Within r2SCAN+rVV10, Fm-3m Co2MnGa(111) on P63/mmc Ti2AlN(0001) is found to have an interface separation energy of 4.95 J/m², a minimum distance across the interface d_min of 2.07 Å and a work function difference (Co2MnGa minus Ti2AlN) of -0.823 eV. Within r2SCAN+rVV10, cubic copper tantalum selenide (110) on cubic zinc selenide (110) is found to have an interface separation energy of 0.659 J/m², a minimum distance across the interface d_min of 2.32 Å and an interfacial dipole shift of -0.187 eV. Within r2SCAN+rVV10, rhombohedral nickel subsulfide (10-11) on orthorhombic nickel germanide (001) is found to have an interface separation energy of 1.56 J/m², a minimum distance across the interface d_min of 2.27 Å and a work function difference (Ni3S2 minus NiGe) of 0.189 eV. Within r2SCAN+rVV10, P-3m1 SnS2(0001) on P41212 MgAs4(100) is found to have an interface separation energy of 0.238 J/m², a minimum distance across the interface d_min of 2.46 Å and an interfacial dipole shift of 0.628 eV. Within r2SCAN+rVV10, Pnma Co2Si(001) on R-3m YOF(0001), fit 2 (remark: this method failed a lab check: work of separation) is found to have an interface separation energy of 0.468 J/m². cubic sodium telluride (111) on monoclinic titanium trisulfide (001) was studied in r2SCAN+rVV10, where its interface separation energy equals 0.31 J/m², its minimum distance across the interface d_min equals 2.87 Å and its interfacial dipole shift equals -1.12 eV. Fm-3m LaSe(100) on R3m InGaZnO4(11-20) was studied in r2SCAN+rVV10 (remark: this method failed a lab check: work of separation), where its interface separation energy equals 1.73 J/m². monoclinic lutetium niobate (010) on rhombohedral bismuth selenide (0001) was studied in r2SCAN+rVV10, where its interface separation energy equals 0.30 J/m², its minimum distance across the interface d_min equals 3.09 Å and its interfacial dipole shift equals 0.07 eV. hexagonal Pt2B(0001) on hexagonal hafnium(0001) was studied in r2SCAN+rVV10, where its interface separation energy equals 4.70 J/m², its minimum distance across the interface d_min equals 2.62 Å and its work function difference (Pt2B minus Hf) equals 0.695 eV. Within r2SCAN+rVV10, rhombohedral calcium hexafluoroplatinate (01-12) on hafnium oxide (210) (Pca2_1) is found to have an interface separation energy of 1.08 J/m², a minimum distance across the interface d_min of 2.11 Å and an interfacial dipole shift of 0.0834 eV. cubic lanthanum tristannide (110) on tetragonal CuPN2(110) was studied in r2SCAN+rVV10 (remark: this method failed a lab check: work of separation), where its interface separation energy equals 1.82 J/m². Within r2SCAN+rVV10, cubic MgCu2(110) on cubic barium stannate (110) (remark: this method failed a lab check: work of separation) is found to have an interface separation energy of 2.13 J/m².